Ag6PdF8 (P-31m) by r²SCAN -> modulus of rigidity (G) 13.2 GPa, elastic modulus 36.9 GPa, transverse contraction ratio 0.40, density 6.90 g/cm³, modulus of hydrostatic compression 53.3 GPa, universal anisotropy index A^U 0.86
cubic thorium monosulfide (#225) by optB88-vdW -> unit-cell edge length a 5.731 Å [experimental value: a = 5.69 Å (B1)]
Ca2Pt3ZnSi4 (P-4m2) by r²SCAN -> superconducting pairing gap 0.22 meV, relative variation of the superconducting energy gap Δ 17 %, London penetration depth λL 47 nm, ξ 440 nm, electronic heat capacity coefficient renormalised by electron-phonon coupling 13 mJ/(K² mol of formula units), N(EF) for both spins 0.36 per eV per atom
Dy2NiAs2 (P63/mmc), electrons by HSE -> Seebeck coefficient (1e+18 cm⁻³ doping, 300 K) -10 uV/K, Seebeck coefficient (1e+19 cm⁻³ doping, 300 K) -11 uV/K, Seebeck coefficient (1e+20 cm⁻³ doping, 300 K) -12 uV/K, Seebeck coefficient (1e+21 cm⁻³ doping, 300 K) -19 uV/K
Nb2Co3Pt2 (C2/m) by r²SCAN -> shortest Nb–Co bond length 2.43 Å, shortest Co–Pt bond length 2.63 Å
diopside (calcium magnesium metasilicate) (#15) by r²SCAN -> average second-order on-site IFC of Ca atoms 135 N/m, average second-order on-site IFC of Mg atoms 179 N/m, average second-order on-site IFC of Si atoms 738 N/m, average second-order on-site IFC of O atoms 325 N/m
orthorhombic barium magnesium tin antimonide (BaMgSnSb2) (#36), hole transport by r2SCAN with spin–orbit coupling (remark: The undoped crystal's own electrons and holes change the coefficient by 10 μV/K or more up to 10²¹ per cm³ at 300 K, up to 10²¹ at 600 K and up to 10²¹ at 900 K, and the second set's often at heavier doping and lower temperature too. Those values, of which some even have their sign reversed, hang on the overlap, and on giving electrons and holes the same relaxation time. r2SCAN can close a real gap. HSE06 gives these bands no gap) -> maximum power factor per unit relaxation time (PF/τ) at 300 K 0.25 ×10¹⁰ W/(m K² s), maximum power factor per unit relaxation time (PF/τ) at 600 K 2.2 ×10¹⁰ W/(m K² s), maximum power factor per unit relaxation time (PF/τ) at 900 K 6.0 ×10¹⁰ W/(m K² s)
rhombohedral barium manganese hafnium oxide (Ba4Mn3HfO12) (#166) by r2SCAN+U -> rms vibrational amplitude of barium in the c direction at 298 K 0.087 Å, rms thermal displacement of Ba atoms normal to the c axis at 298 K 0.075 Å, rms vibrational amplitude of manganese in the c direction at 298 K 0.054 Å, rms thermal displacement of Mn atoms normal to the c axis at 298 K 0.057 Å, rms vibrational amplitude of hafnium in the c direction at 298 K 0.054 Å, rms thermal displacement of Hf atoms normal to the c axis at 298 K 0.055 Å
Sr2MnZrS5 (Cmc21) by r²SCAN -> average second-order on-site IFC of Sr atoms 73 N/m, average second-order on-site IFC of Mn atoms 120 N/m, average second-order on-site IFC of Zr atoms 146 N/m, average second-order on-site IFC of S atoms 107 N/m
monoclinic lithium thallium mercury sulfide (LiTlHgS2) (#12) by r2SCAN+rVV10 -> E_above_hull 55 meV per atom, cohesive energy (E_coh) 2.80 eV atom⁻¹, density 6.67 g/cm³, formation energy with SOC -0.601 eV atom⁻¹
hexagonal zirconium selenide (ZrSe) (#194) by PET-OMat-S (machine-learned potential) -> ΔEf -1.3 eV atom⁻¹
orthorhombic AgIn2 intermetallic (#65) by r²SCAN -> interband ε2 at 0.5 eV 54, interband ε2 at 0.75 eV 62, interband ε2 at 1 eV 42, interband ε2 at 1.25 eV 41, interband ε2 at 1.5 eV 34, interband ε2 at 2 eV 20
orthorhombic SnIn2TeO8 (#65) by r²SCAN -> bulk modulus B 180 GPa
orthorhombic lanthanum cobalt phosphide (LaCo5P2) (#71) by r²SCAN -> density 7.84 g/cm³
Na2Gd3VW4O20 (I-4) by r2SCAN, with HSE06's ε∞ -> static εr 15
monoclinic yttrium iron carbide (Y2Fe17C2) (#12) by r²SCAN -> average QTAIM charge of Y 1.74 e, average QTAIM charge of Fe -0.04 e, average QTAIM charge of C -1.43 e